Calculated properties

ZnMnHf (#40)
functional: PET-OMat-S (machine-learned potential)
unit cell volume (24 atoms): 363.5 Å³

Co11Ho3C4 (#191)
functional: DFT-PBE
unit cell volume: 205.9 Å³
number of formula units Z: 1

MgPt5 (Cmmm)
functional: DFT-r2SCAN
unit cell volume (Z = 2): 182.4 Å³

Hf2Au (I4/mmm)
functional: optB88-vdW
unit cell volume: 122.7 Å³
number of atoms in the cell: 6
volume per atom: 20.45 Å³

antiperovskite Ba3SnO (Pm-3m)
functional: DFT-r2SCAN
unit cell volume (5 atoms): 163.5 Å³

CsCd4As3 (R-3m)
functional: r2SCAN+rVV10
unit cell volume (hexagonal axes): 665.0 Å³
number of formula units Z: 3

In3S4 (#227)
functional: DFT (LDA)
unit cell volume: 1299 Å³
number of formula units Z: 8

SnOS (#198)
functional: DFT-PBEsol
unit cell volume (12 atoms): 187.8 Å³
volume per atom: 15.65 Å³

GaAl3S4Te2 (#8)
functional: DFT-HSE06
unit cell volume: 515.6 Å³
number of formula units Z: 2

ZrHfCN (I-4m2)
functional: DFT-PBEsol
unit cell volume: 192.5 Å³
number of formula units Z: 4

Ag2BaGeSe3S (#8)
functional: DFT-PBEsol
unit cell volume: 401.2 Å³
number of formula units Z: 2

RhPtTe3 (#166)
functional: r2SCAN+rVV10
unit cell volume (hexagonal axes): 706.8 Å³
number of atoms in the cell: 30
volume per atom: 23.56 Å³